Computed values

compound  space group  system  method  result
ordered Cd₀.₅Zn₀.₅SnAs₂  No. 82  at 300 K  r2SCAN+rVV10  phonon thermal conductivity in the a direction inside one 100 nm grain 3.9 W m⁻¹ K⁻¹; phonon thermal conductivity in the b direction inside one 100 nm grain 3.9 W m⁻¹ K⁻¹; lattice thermal conductivity along the c axis within a single 100 nm grain 3.6 W m⁻¹ K⁻¹
CuIn₃P₂Te₂  No. 115  at 300 K  r2SCAN+rVV10  phonon thermal conductivity in the a direction inside one 100 nm grain 5.9 W m⁻¹ K⁻¹; phonon thermal conductivity in the b direction inside one 100 nm grain 5.9 W m⁻¹ K⁻¹; lattice thermal conductivity along the c axis within a single 100 nm grain 2.9 W m⁻¹ K⁻¹
SrRu₂O₆  No. 193  at 300 K  DFT (r2SCAN)  phonon thermal conductivity in the a direction inside one 100 nm grain 6.3 W m⁻¹ K⁻¹; phonon thermal conductivity in the b direction inside one 100 nm grain 6.3 W m⁻¹ K⁻¹; lattice thermal conductivity along the c axis within a single 100 nm grain 3.1 W m⁻¹ K⁻¹
SnGeS2  Pmc21  at 300 K  r2SCAN+rVV10  phonon thermal conductivity in the a direction inside one 100 nm grain 3.6 W m⁻¹ K⁻¹; phonon thermal conductivity in the b direction inside one 100 nm grain 1.3 W m⁻¹ K⁻¹; lattice thermal conductivity along the c axis within a single 100 nm grain 1.0 W m⁻¹ K⁻¹
CdCl2-type CoCl2  R-3m  at 600 K  r2SCAN+U+rVV10  phonon thermal conductivity in the a direction inside one 100 nm grain 3.3 W m⁻¹ K⁻¹; phonon thermal conductivity in the b direction inside one 100 nm grain 3.3 W m⁻¹ K⁻¹; lattice thermal conductivity along the c axis within a single 100 nm grain 0.49 W m⁻¹ K⁻¹
Ga₂Al₂As₂O₉  No. 55  at 600 K  DFT (r2SCAN)  phonon thermal conductivity in the a direction inside one 100 nm grain 2.1 W m⁻¹ K⁻¹; phonon thermal conductivity in the b direction inside one 100 nm grain 2.1 W m⁻¹ K⁻¹
NdYbS3  Cmcm  at 300 K  DFT (r2SCAN)  phonon thermal conductivity in the a direction inside one 100 nm grain 3.0 W m⁻¹ K⁻¹; phonon thermal conductivity in the b direction inside one 100 nm grain 1.2 W m⁻¹ K⁻¹; lattice thermal conductivity along the c axis within a single 100 nm grain 1.4 W m⁻¹ K⁻¹
Mg₂FeAsO₆  No. 146  at 600 K  r2SCAN+U  phonon thermal conductivity in the a direction inside one 100 nm grain 4.5 W m⁻¹ K⁻¹; phonon thermal conductivity in the b direction inside one 100 nm grain 4.5 W m⁻¹ K⁻¹; lattice thermal conductivity along the c axis within a single 100 nm grain 4.1 W m⁻¹ K⁻¹